Compound & Symmetry & Method & Remark & Result \\
\hline
zirconium tin platinum sulfide Zr2SnPtS8 & C2/m & GFN1-xTB (tight binding) & doubtful: it relaxed to a cell whose proportions differ from the given one's by over 8% & volume of the conventional unit cell (24 atoms) 456.7 Å³ \\
vanadium dibromide & P-3m1 & r2SCAN+D3(BJ) & - & volume of the conventional unit cell (3 atoms) 76.68 Å³ \\
cesium lithium beryllium iodide CsLiBe2I6 & P1 & r2SCAN+rVV10 & - & volume of the conventional unit cell (10 atoms) 353.4 Å³ \\
Ag2CoSn & Fm-3m & MACE-MPA-0 (machine-learned potential) & - & volume of the conventional unit cell (16 atoms) 278.8 Å³ \\
sodium cyanate & P21/c & DFT (PBE) & - & volume of the conventional unit cell (16 atoms) 235.5 Å³ \\
Ga3AlO6 & R3 & DFT (PBE) & - & volume of the conventional unit cell (hexagonal axes) 291.6 Å³; number of formula units Z 3 \\
gallium aluminum indium phosphide Ga2Al4InP7 & Cm & DFT (PBEsol) & - & volume of the conventional unit cell (Z = 2) 587.8 Å³ \\
Ba2SrSi3O9 & R-3m & DFT (PBEsol) & - & volume of the conventional unit cell (hexagonal axes, 45 atoms) 517.0 Å³ \\
strontium gold gallium silicide Sr4Au6GaSi & Fmm2 & DFT (PBEsol) & - & volume of the conventional unit cell 1156 Å³; number of atoms in the cell 48 \\
magnesium gallium silicide Mg2GaSi & Amm2 & SevenNet-l3i5 (machine-learned potential) & - & volume of the conventional unit cell 156.9 Å³; number of formula units Z 2 \\
C12H5Cl2N5O7 & P-1 & r2SCAN+rVV10 & - & volume of the conventional unit cell 687.6 Å³; number of formula units Z 2 \\
Sr2AuSb & P4/mmm & DFT (PBEsol) & - & volume of the conventional unit cell (Z = 1) 116.9 Å³; volume per atom 29.23 Å³ \\